When Sn2ZrS3Te3 (P3m1) (+1.6% uniaxial strain along [11-20]) is calculated with r2SCAN+rVV10, the volume is 27.7 Å³ per atom.